Q: What does r2SCAN+rVV10 give for a (101)-oriented surface of chalcopyrite-ordered Ga$_2$SbAs (top layer half a layer of Ga, then Sb, from the bulk band edges)?
A: The surface electron affinity χ is 4.11 eV.

Task: estimate the TASK result for a slab model of the (100) surface of Li$_5$CuO$_4$ (about 10 Å thick (on the ordered crystal's own axes)).
Answer: electron affinity χ 2.67 eV

Q: What does DFT-HSE06 give for the (10-1) surface of LaNb3O9 (P21/m) (ending in 2 O over La and O, from the bulk band edges)?
A: The surface electron affinity χ is 2.70 eV.

Q: What does DFT-r2SCAN give for a (101)-oriented surface of MgZrN$_2$ (I4$_1$/amd) (4.0 Å film)?
A: The surface electron affinity χ is 2.23 eV.

Q: What does r2SCAN+rVV10 give for a (110)-oriented surface of manganese gallium oxide (C2/m) (11.5 Å film) (remark: not the ground state)?
A: The surface electron affinity χ is 3.87 eV.

Q: What does DFT-HSE06 give for a (110)-oriented surface of spinel MgRh$_2$O$_4$ (Fd$\bar{3}$m) (top layer half a layer of O, then half a layer of Rh, half a layer of O and MgRhO$_2$, from the bulk band edges)?
A: The surface electron affinity χ is 3.36 eV.

Task: estimate the DFT-HSE06 result for a (001)-oriented surface of AgHg$_2$AlSe$_4$ (I$\bar{4}$2m) (top layer half a layer of Hg, then 2 Se, from the bulk band edges).
Answer: surface electron affinity χ 4.85 eV

Task: estimate the DFT-HSE06 result for a (10$\bar{1}$)-oriented surface of double perovskite Sr$_2$CaWO$_6$ (P2$_1$/c) (top layer O, then O, from the bulk band edges).
Answer: surface electron affinity χ 2.13 eV

Q: What does DFT-HSE06 give for a (112)-oriented surface of BaPr$_2$ZnO$_5$ (I4/mcm) (top layer half a layer of Zn$_2$O$_2$, then O, from the bulk band edges) (remark: 4f levels left out)?
A: The surface electron affinity χ is 1.12 eV.

Q: What does DFT-r2SCAN give for the (10-1) surface of GdP5 (P21/m) (ending in P over GdP2, from the bulk band edges)?
A: The surface electron affinity χ is 4.61 eV.

Q: What does DFT-r2SCAN give for the (11-20) surface of Y2(CN2)3 (R-3c) (ending in CN4 over 2 C, from the bulk band edges)?
A: The surface electron affinity χ is 2.60 eV.

Q: What does DFT-r2SCAN give for a (101)-oriented surface of Zr$_2$Pd$_2$GaBi (I$\bar{4}$2d) (top layer Pd, then ZrBi, Pd and ZrGa, from the bulk band edges)?
A: The surface electron affinity χ is 3.62 eV.

Task: estimate the DFT-r2SCAN result for a (001)-oriented surface of Sr$_6$Mg$_7$H$_{26}$ (C2/m) (top layer 2 H, then 2 Mg, from the bulk band edges).
Answer: surface electron affinity χ 1.96 eV

Q: What does DFT-HSE06 give for a (01$\bar{1}$1)-oriented surface of Ba$_3$Y$_2$WO$_9$ (P$\bar{3}$m1) (top layer O, then Ba, from the bulk band edges)?
A: The surface electron affinity χ is 1.10 eV.

Task: estimate the DFT-r2SCAN result for a (100)-oriented surface of MgZn$_2$S$_3$ (Imm2) (top layer MgZn$_2$S$_3$, then MgZn$_2$S$_3$, from the bulk band edges).
Answer: surface electron affinity χ 3.34 eV

Task: estimate the r2SCAN+U result for a (010)-oriented surface of double perovskite Sr$_2$NiUO$_6$ (top layer half a layer of O, then half a layer of O and Sr, from the bulk band edges).
Answer: surface electron affinity χ 4.01 eV

Task: estimate the DFT-PBEsol result for the (010) surface of LiAlSe2 (Pna21) (8.3 Å film).
Answer: surface electron affinity χ 3.35 eV

Task: estimate the DFT-HSE06 result for a (10$\bar{2}$)-oriented surface of Sr$_3$W$_2$O$_9$ (C2/c) (top layer O, then O, from the bulk band edges).
Answer: surface electron affinity χ 3.48 eV

Task: estimate the DFT-HSE06 result for a (100)-oriented surface of half-Heusler ThNiSn (top layer ThSn, then Ni, from the bulk band edges).
Answer: surface electron affinity χ 3.46 eV

Q: What does DFT-r2SCAN give for a (10$\bar{1}$1)-oriented surface of InAlO$_3$ (P6$_3$/mmc) (top layer half a layer of In, then 2 O, from the bulk band edges)?
A: The surface electron affinity χ is 2.78 eV.

Task: estimate the DFT-HSE06 result for a slab model of the (001) surface of RbNaCdO$_2$ (about 7 Å thick (on the ordered crystal's own axes)).
Answer: electron affinity χ 1.83 eV

Q: What does r2SCAN+U give for a (10$\bar{1}$2)-oriented surface of 4H-BaSrMn$_2$O$_6$ (top layer half a layer of O, then Mn, from the bulk band edges)?
A: The surface electron affinity χ is 3.90 eV.

Q: What does DFT-r2SCAN give for the (111) surface of Mg5ZnO6 (C2/m) (ending in Mg2O2 over MgZnO2, from the bulk band edges)?
A: The surface electron affinity χ is 0.77 eV.

Task: estimate the DFT-HSE06 result for a (10$\bar{1}$1)-oriented surface of Sc$_3$GaO$_6$ (R$\bar{3}$) (top layer half a layer of Sc, then O and O, from the bulk band edges).
Answer: surface electron affinity χ 0.46 eV

Task: estimate the DFT-r2SCAN result for the (001) surface of La3AsO3 (C2/m) (ending in O over La, from the bulk band edges).
Answer: surface electron affinity χ 1.21 eV

Task: estimate the DFT-HSE06 result for a (100)-oriented surface of zinc diazide (C2) (top layer N, then N, N and Zn, from the bulk band edges).
Answer: surface electron affinity χ 3.84 eV

Task: estimate the DFT-HSE06 result for an isolated sheet of Hf$_2$PtSe$_4$Te$_2$ (remark: doubtful).
Answer: electron affinity χ 4.44 eV

Task: estimate the DFT-HSE06 result for the (010) surface of Na2NiCrF7 (Imma) (ending in half a plane of NaNiF over 2 F, from the bulk band edges).
Answer: surface electron affinity χ 2.31 eV

Task: estimate the r2SCAN+rVV10 result for a (001)-oriented surface of BaGeSiS$_4$ (P2$_1$/m) (top layer 2 S, then BaGeSi, from the bulk band edges).
Answer: surface electron affinity χ 2.88 eV

Q: What does DFT-HSE06 give for a (102)-oriented surface of MgCdZn$_2$S$_4$ (I$\bar{4}$2m) (top layer MgCdZn$_2$S$_4$, then MgCdZn$_2$S$_4$, from the bulk band edges)?
A: The surface electron affinity χ is 3.63 eV.

Task: estimate the DFT-r2SCAN result for a (01$\bar{1}$2)-oriented surface of LaSb$_5$O$_{12}$ (R$\bar{3}$m) (top layer 2 O, then LaSb, from the bulk band edges).
Answer: surface electron affinity χ 3.02 eV

Q: What does DFT-r2SCAN give for the (110) surface of RbAuO (I4/mmm) (ending in Rb2AuO2 over 2 Au, from the bulk band edges)?
A: The surface electron affinity χ is 1.55 eV.